First-principles data

K2ZrGe2O7 (C2/c) | DFT-r2SCAN | lattice vibrational free energy at 50 K: 64 meV/atom | lattice vibrational free energy at 100 K: 62 meV/atom | lattice vibrational free energy at 200 K: 51 meV/atom | lattice vibrational free energy at 298 K: 31 meV/atom | lattice vibrational free energy at 600 K: -65 meV/atom | lattice vibrational free energy at 1000 K: -247 meV/atom
HfTiO₄ (P1̄, #2) | DFT-r2SCAN | lattice vibrational free energy at 50 K: 71 meV/atom | lattice vibrational free energy at 100 K: 70 meV/atom | lattice vibrational free energy at 200 K: 63 meV/atom | lattice vibrational free energy at 298 K: 48 meV/atom | lattice vibrational free energy at 600 K: -32 meV/atom | lattice vibrational free energy at 1000 K: -193 meV/atom
Ba₃MnSb₂O₆ (P3̄m1, #164) | r2SCAN+U | lattice vibrational free energy at 50 K: 41 meV/atom | lattice vibrational free energy at 100 K: 38 meV/atom | lattice vibrational free energy at 200 K: 21 meV/atom | lattice vibrational free energy at 298 K: -5 meV/atom | lattice vibrational free energy at 600 K: -127 meV/atom | lattice vibrational free energy at 1000 K: -347 meV/atom
BaMg₄Ge₃ (P4/mmm, #123) | DFT-r2SCAN | lattice vibrational free energy at 50 K: 32 meV/atom | lattice vibrational free energy at 100 K: 28 meV/atom | lattice vibrational free energy at 200 K: 10 meV/atom | lattice vibrational free energy at 298 K: -19 meV/atom | lattice vibrational free energy at 600 K: -151 meV/atom | lattice vibrational free energy at 1000 K: -385 meV/atom
CdZnSe2 (R3m) | r2SCAN+rVV10 | lattice vibrational free energy at 50 K: 24 meV/atom | lattice vibrational free energy at 100 K: 18 meV/atom | lattice vibrational free energy at 200 K: -7 meV/atom | lattice vibrational free energy at 298 K: -43 meV/atom | lattice vibrational free energy at 600 K: -197 meV/atom | lattice vibrational free energy at 1000 K: -461 meV/atom
WMoS₄ (P3̄m1, #164) | r2SCAN+rVV10 | lattice vibrational free energy at 50 K: 54 meV/atom | lattice vibrational free energy at 100 K: 52 meV/atom | lattice vibrational free energy at 200 K: 43 meV/atom | lattice vibrational free energy at 298 K: 25 meV/atom | lattice vibrational free energy at 600 K: -70 meV/atom | lattice vibrational free energy at 1000 K: -252 meV/atom
In2O3 (Pbca) | DFT-r2SCAN | lattice vibrational free energy at 50 K: 60 meV/atom | lattice vibrational free energy at 100 K: 59 meV/atom | lattice vibrational free energy at 200 K: 49 meV/atom | lattice vibrational free energy at 298 K: 31 meV/atom | lattice vibrational free energy at 600 K: -60 meV/atom | lattice vibrational free energy at 1000 K: -237 meV/atom
YGaTeO6 (P-31c) | DFT-r2SCAN | lattice vibrational free energy at 50 K: 72 meV/atom | lattice vibrational free energy at 100 K: 71 meV/atom | lattice vibrational free energy at 200 K: 63 meV/atom | lattice vibrational free energy at 298 K: 49 meV/atom | lattice vibrational free energy at 600 K: -31 meV/atom | lattice vibrational free energy at 1000 K: -191 meV/atom
orthorhombic SmMnO₃ | r2SCAN+U | lattice vibrational free energy at 50 K: 61 meV/atom | lattice vibrational free energy at 100 K: 60 meV/atom | lattice vibrational free energy at 200 K: 50 meV/atom | lattice vibrational free energy at 298 K: 33 meV/atom | lattice vibrational free energy at 600 K: -56 meV/atom | lattice vibrational free energy at 1000 K: -230 meV/atom
Bi₂SnTe₄ (R3̄m, #166) | r2SCAN+rVV10 | lattice vibrational free energy at 50 K: 13 meV/atom | lattice vibrational free energy at 100 K: 4 meV/atom | lattice vibrational free energy at 200 K: -31 meV/atom | lattice vibrational free energy at 298 K: -77 meV/atom | lattice vibrational free energy at 600 K: -265 meV/atom | lattice vibrational free energy at 1000 K: -574 meV/atom
Sr₂Bi₂Ti₂OF₂ (I4/mmm, #139) | DFT-r2SCAN | lattice vibrational free energy at 50 K: 35 meV/atom | lattice vibrational free energy at 100 K: 31 meV/atom | lattice vibrational free energy at 200 K: 12 meV/atom | lattice vibrational free energy at 298 K: -17 meV/atom | lattice vibrational free energy at 600 K: -148 meV/atom | lattice vibrational free energy at 1000 K: -380 meV/atom
Cs3AuGe4 (Pmmn) | DFT-r2SCAN | lattice vibrational free energy at 50 K: 15 meV/atom | lattice vibrational free energy at 100 K: 5 meV/atom | lattice vibrational free energy at 200 K: -30 meV/atom | lattice vibrational free energy at 298 K: -76 meV/atom | lattice vibrational free energy at 600 K: -263 meV/atom | lattice vibrational free energy at 1000 K: -571 meV/atom
K₆CuSi₂O₈ (P1̄, #2) | DFT-r2SCAN | lattice vibrational free energy at 50 K: 61 meV/atom | lattice vibrational free energy at 100 K: 58 meV/atom | lattice vibrational free energy at 200 K: 44 meV/atom | lattice vibrational free energy at 298 K: 23 meV/atom | lattice vibrational free energy at 600 K: -81 meV/atom | lattice vibrational free energy at 1000 K: -275 meV/atom
Al₈SbAs₇ (F4̄3m, #216) | DFT-r2SCAN | lattice vibrational free energy at 50 K: 43 meV/atom | lattice vibrational free energy at 100 K: 40 meV/atom | lattice vibrational free energy at 200 K: 26 meV/atom | lattice vibrational free energy at 298 K: 2 meV/atom | lattice vibrational free energy at 600 K: -112 meV/atom | lattice vibrational free energy at 1000 K: -321 meV/atom
PrHo₃S₆ (P2₁/m, #11) | DFT-r2SCAN | lattice vibrational free energy at 50 K: 34 meV/atom | lattice vibrational free energy at 100 K: 30 meV/atom | lattice vibrational free energy at 200 K: 12 meV/atom | lattice vibrational free energy at 298 K: -16 meV/atom | lattice vibrational free energy at 600 K: -145 meV/atom | lattice vibrational free energy at 1000 K: -376 meV/atom
InPSe2S2 (P1) | r2SCAN+rVV10 | lattice vibrational free energy at 50 K: 39 meV/atom | lattice vibrational free energy at 100 K: 34 meV/atom | lattice vibrational free energy at 200 K: 14 meV/atom | lattice vibrational free energy at 298 K: -15 meV/atom | lattice vibrational free energy at 600 K: -147 meV/atom | lattice vibrational free energy at 1000 K: -380 meV/atom
YNiPb (Pnma, #62) | DFT-r2SCAN | lattice vibrational free energy at 50 K: 21 meV/atom | lattice vibrational free energy at 100 K: 15 meV/atom | lattice vibrational free energy at 200 K: -11 meV/atom | lattice vibrational free energy at 298 K: -48 meV/atom | lattice vibrational free energy at 600 K: -207 meV/atom | lattice vibrational free energy at 1000 K: -478 meV/atom
BaTi₄O₉ (Pmmn, #59) | DFT-r2SCAN | lattice vibrational free energy at 50 K: 68 meV/atom | lattice vibrational free energy at 100 K: 67 meV/atom | lattice vibrational free energy at 200 K: 57 meV/atom | lattice vibrational free energy at 298 K: 41 meV/atom | lattice vibrational free energy at 600 K: -45 meV/atom | lattice vibrational free energy at 1000 K: -214 meV/atom
Y₂Cu₂O₂SeS (P4mm, #99) | DFT-r2SCAN | lattice vibrational free energy at 50 K: 41 meV/atom | lattice vibrational free energy at 100 K: 37 meV/atom | lattice vibrational free energy at 200 K: 20 meV/atom | lattice vibrational free energy at 298 K: -8 meV/atom | lattice vibrational free energy at 600 K: -132 meV/atom | lattice vibrational free energy at 1000 K: -355 meV/atom
Cs2SrPuO6 (Fm-3m) | DFT-r2SCAN | lattice vibrational free energy at 50 K: 45 meV/atom | lattice vibrational free energy at 100 K: 41 meV/atom | lattice vibrational free energy at 200 K: 24 meV/atom | lattice vibrational free energy at 298 K: -3 meV/atom | lattice vibrational free energy at 600 K: -124 meV/atom | lattice vibrational free energy at 1000 K: -342 meV/atom
CuC₂O₂N₂H₁₀Cl₂ (P1̄, #2) | r2SCAN+rVV10 | lattice vibrational free energy at 50 K: 210 meV/atom | lattice vibrational free energy at 100 K: 209 meV/atom | lattice vibrational free energy at 200 K: 201 meV/atom | lattice vibrational free energy at 298 K: 189 meV/atom | lattice vibrational free energy at 600 K: 131 meV/atom | lattice vibrational free energy at 1000 K: 17 meV/atom
EuBr₂ (P4/n, #85) | r2SCAN+rVV10 | lattice vibrational free energy at 50 K: 16 meV/atom | lattice vibrational free energy at 100 K: 7 meV/atom | lattice vibrational free energy at 200 K: -24 meV/atom | lattice vibrational free energy at 298 K: -68 meV/atom | lattice vibrational free energy at 600 K: -246 meV/atom | lattice vibrational free energy at 1000 K: -542 meV/atom
ErAu₃Al₇ (R3̄c, #167) | DFT-r2SCAN | lattice vibrational free energy at 50 K: 37 meV/atom | lattice vibrational free energy at 100 K: 34 meV/atom | lattice vibrational free energy at 200 K: 17 meV/atom | lattice vibrational free energy at 298 K: -10 meV/atom | lattice vibrational free energy at 600 K: -134 meV/atom | lattice vibrational free energy at 1000 K: -358 meV/atom
HoWO₄Cl (C2/m, #12) | DFT-r2SCAN | lattice vibrational free energy at 50 K: 61 meV/atom | lattice vibrational free energy at 100 K: 58 meV/atom | lattice vibrational free energy at 200 K: 44 meV/atom | lattice vibrational free energy at 298 K: 21 meV/atom | lattice vibrational free energy at 600 K: -85 meV/atom | lattice vibrational free energy at 1000 K: -281 meV/atom